Ba2Ag2HfSe5 (C2/m) by r2SCAN+rVV10 -> elastic stiffness constant C44 36.6 GPa, elastic stiffness constant C55 29.3 GPa, elastic stiffness constant C66 28.5 GPa, elastic stiffness constant C15 -4.7 GPa, elastic stiffness constant C25 -3.0 GPa, elastic stiffness constant C35 9.7 GPa
Pd4AuSb (C2/m) by r²SCAN -> elastic stiffness constant C46 -1.0 GPa
BaNiBi₂ (Cmcm) by r2SCAN+rVV10 -> elastic stiffness constant C11 75.8 GPa, elastic stiffness constant C12 34.9 GPa, elastic stiffness constant C13 44.1 GPa, elastic stiffness constant C22 92.4 GPa, elastic stiffness constant C23 41.3 GPa, elastic stiffness constant C33 90.7 GPa
Sr₃LaBi₄Cu₂O₁₂ (P1) by r2SCAN+rVV10 -> elastic stiffness constant C24 -0.5 GPa, elastic stiffness constant C25 1.6 GPa, elastic stiffness constant C26 1.5 GPa, elastic stiffness constant C34 -1.8 GPa, elastic stiffness constant C35 2.2 GPa, elastic stiffness constant C36 2.1 GPa